Q: What does DFT-PBEsol give for Si7 Sn1 (space group R3m, rhombohedral) (remark: without LO-TO splitting)?
A: The maximum zone-center phonon frequency (no LO-TO splitting) is 488 1/cm.